{"formula": "trigonal AgMoO₆Te", "sg": "P3̄1c, trigonal", "xc": "r2SCAN meta-GGA", "paramagnetic Curie–Weiss temperature [K]": -138}
{"formula": "tetragonal La₂Ni₃RhSb₄", "sg": "P4̄m2, tetragonal", "xc": "r2SCAN meta-GGA", "5d orbital population per La atom (occupied states)": 2.3, "E_F-referenced center of mass of the occupied La 5d partial DOS [eV]": -2.71, "4f orbital population per La atom (occupied states)": 0.2, "E_F-referenced center of mass of the occupied La 4f partial DOS [eV]": -1.77, "3d orbital population per Ni atom (occupied states)": 9.0, "E_F-referenced center of mass of the occupied Ni 3d partial DOS [eV]": -1.97}
{"formula": "trigonal F₆Mn₂Sr", "sg": "P3̄1m, trigonal", "xc": "r2SCAN+U", "K_0 [GPa]": 66}
{"formula": "orthorhombic Al₅AsPSb₃", "sg": "Imm2, orthorhombic", "xc": "r2SCAN meta-GGA", "wavenumber of the lowest-lying optical phonon at the Brillouin zone centre (negative if imaginary) [cm-1]": 58.06}
{"formula": "wurtzite zinc monosulfide", "sg": "P6₃mc, hexagonal", "case": "copper dopant on a zinc site", "xc": "HSE06 hybrid DFT", "remark": "further charges may be stable", "free-to-bound emission linewidth at room temperature (electron capture in charge state 0) [eV]": 0.28}
{"formula": "tetragonal barium triselenide (BaSe₃)", "sg": "P4̄2₁m, tetragonal", "case": "electron carriers", "xc": "r2SCAN with spin–orbit coupling", "S at carrier concentration 1e+18 cm⁻³ and T = 600 K [uV/K]": -608, "S at carrier concentration 1e+19 cm⁻³ and T = 600 K [uV/K]": -412, "S at carrier concentration 1e+20 cm⁻³ and T = 600 K [uV/K]": -232, "S at carrier concentration 1e+21 cm⁻³ and T = 600 K [uV/K]": -111}
{"formula": "trigonal Li₂NiP₂S₆", "sg": "P312, trigonal", "xc": "r2SCAN meta-GGA", "3d orbital population per Ni atom (occupied states)": 8.5, "DOS-weighted average of E − E_VBM over occupied Ni 3d states [eV]": -2.23, "3p orbital population per P atom (occupied states)": 2.9, "3p orbital population per S atom (occupied states)": 4.7, "DOS-weighted average of E − E_VBM over occupied S 3p states [eV]": -2.84}
{"formula": "orthorhombic GdLa₂O₇Sb", "sg": "Imma, orthorhombic", "xc": "r2SCAN meta-GGA", "calculated bandgap energy [eV]": 3.3}